compound & space group & system & theory & result \\
\hline
orthorhombic Ga$_{2}$Al$_{4}$O$_{8}$(O$_{2}$) & Pnnm, No. 58 & Mg atom occupying an Al lattice site & the study of a defect in DD-RSH-CAM (with r2SCAN's lattice and size correction) & defect's donor level by DD-RSH-CAM, below the conduction-band bottom 6.24 eV; defect's acceptor level by DD-RSH-CAM, above the valence-band top 3.18 eV; defect's deepest level by DD-RSH-CAM, from the nearer band edge 3.18 eV \\
β-GaS & P63/mmc & interstitial Ni & the study of a defect in DD-RSH-CAM (with r2SCAN+rVV10's lattice and size correction) & defect's donor level by DD-RSH-CAM, below the conduction-band bottom 0.55 eV; defect's deepest level by DD-RSH-CAM, from the nearer band edge 0.87 eV \\
V2Te2O9 & Fdd2 & Bi on Te's site & the study of a defect in DD-RSH-CAM (with r2SCAN's lattice and size correction) & defect's donor level by DD-RSH-CAM, below the conduction-band bottom 3.45 eV; defect's acceptor level by DD-RSH-CAM, above the valence-band top 1.69 eV; defect's deepest level by DD-RSH-CAM, from the nearer band edge 1.69 eV \\
monoclinic As$_{4}$S$_{5}$ & P2$_{1}$/m, No. 11 & Cl interstitial & the study of a defect in DD-RSH-CAM (with r2SCAN+rVV10's lattice and size correction) & defect's donor level by DD-RSH-CAM, below the conduction-band bottom 1.49 eV; defect's acceptor level by DD-RSH-CAM, above the valence-band top 1.59 eV; defect's deepest level by DD-RSH-CAM, from the nearer band edge 1.49 eV \\